Simulation summary

compound, space group, system, theory, remark, result
Sb4S3, R-3m, -, r2SCAN+D3(BJ), -, lattice constant a 4.016 Å; c-axis lattice parameter 78.86 Å; D_calc 5.275 g/cm3; average nearest-neighbor distance ⟨dNN⟩ 2.758 Å
Co3MoTi4, P4/mmm, -, r2SCAN, -, reflection dip wavelength λ_dip 600 nm; dip reflectance 52 %
Ni3Te2, P21/m, -, r2SCAN, -, wavenumber shift per unit pressure of the highest-lying mode 4.0 cm-1/GPa; −d ln ω_max/d ln V 1.30; lowest mode Grüneisen constant from 50 cm-1 upwards 0.55; K0 77 GPa
SnMgCu2Te4, I-42m, "H_{i} defect, at the allowed chemical potentials that minimize its formation energy", r2SCAN+rVV10 with HSE06 band edges, -, midgap formation energy 1.75 eV
Bi2Rh3S2, R-3m, "neutral V_{Rh} defect, 28-atom host supercell, chemical potentials taken from the elemental phases", PBEsol, -, energy of formation 0.3 eV
wurtz-stannite ZnAg2SiS4, -, "N_{S} defect, at (0, 0.65, 0.32), Wyckoff 2a", DD-RSH-CAM, -, (-1/0) defect level above the top of the valence band 0.87 eV; (-1/0) defect level below the bottom of the conduction band 2.19 eV
Nb2ZrGe, Cmcm, -, r2SCAN, -, bulk modulus B0 157 GPa
CuMg14CoO16, Pmmm, -, HSE06, -, calculated E_gap 3.0 eV
Al4As2S3, Imm2, -, r2SCAN+rVV10, -, atomic volume 22 Å3/atom
Fe5WV6, Immm, -, r2SCAN, -, "plasma energy ħω_p 3.78 eV; root-mean-square Fermi velocity 3.02 ×10⁵ m/s; ρλ 11.3 ×10⁻¹⁶ Ω m²; smallest intraband plasma frequency 3.64 eV; ωp,max 3.93 eV; resistivity × MFP along the best axis 10.5 ×10⁻¹⁶ Ω m²"
ZnCeAsO, P4/nmm, -, r2SCAN, -, number of 5d electrons per cerium atom in filled states 1.3; normalized first moment of the occupied Ce 5d projected density of states about EF -5.04 eV; number of 4f electrons per cerium atom in filled states 1.2; normalized first moment of the occupied Ce 4f projected density of states about EF -0.67 eV; number of 3d electrons per zinc atom in filled states 10; normalized first moment of the occupied Zn 3d projected density of states about EF -8.35 eV
KSnAs, P3m1, -, HSE06, -, softest optical mode frequency at q = 0 (negative if unstable) 83.94 1/cm
SnGa2GeS6, Fdd2, -, r2SCAN+rVV10, -, magnetic moment 0.0 μ_B/atom
IrZr3S, Cmcm, -, r2SCAN, "metallic, and in good metals electrons carry most of the heat", ratio of bulk to shear moduli (K/G) 2.13; speed of sound (longitudinal) 5.22 km s⁻¹; transverse elastic wave velocity vt 2.81 km s⁻¹; mean sound velocity vm 3.13 km s⁻¹; θ_Debye 345 K; minimum lattice thermal conductivity 0.82 W/m-K
C15b-type InCu4Yb, -, -, r2SCAN, -, "abs. cross section per particle volume (small sphere in water, 400–700 nm) 14 μm²/μm³; abs. cross section per particle volume (small sphere in water, 700–1350 nm) 5.4 μm²/μm³"
IrCoAsO6, P-31c, -, r2SCAN+U, -, average second-order on-site IFC of Co atoms 122 N/m; average second-order on-site IFC of Ir atoms 698 N/m; average second-order on-site IFC of As atoms 413 N/m; average second-order on-site IFC of O atoms 243 N/m